{"compound": "BeCuAgSiS₄", "space_group": "I4̄", "method": "r2SCAN+D3(BJ)", "hole mass (harmonic mean over directions) [m_e]": 0.603, "highest zone-centre vibration of the computed cell [cm⁻¹]": 576.7}
{"compound": "WO₃ (tungsten trioxide)", "space_group": "P4̄2₁m", "system": "-2.4% axial strain in the [001] direction", "method": "optB88-vdW", "remark": "doubtful: the cell's symmetry or starting geometry may have kept it from a lower structure", "hole mass (harmonic mean over directions) [m_e]": 1.723}
{"compound": "Hg₃S₂Se", "space_group": "C2/c", "method": "r2SCAN+rVV10", "remark": "doubtful", "hole mass (harmonic mean over directions) [m_e]": 0.743}
{"compound": "YScAlN₃", "space_group": "P3m1", "method": "rev-vdW-DF2", "hole mass (harmonic mean over directions) [m_e]": 0.433}
{"compound": "Zn2In3AlO8", "space_group": "R-3m", "method": "PBEsol", "remark": "doubtful", "hole mass (harmonic mean over directions) [m_e]": 1.322}
{"compound": "Sn2H2Cl4", "space_group": "P21/c", "method": "LDA", "hole mass (harmonic mean over directions) [m_e]": 2.097}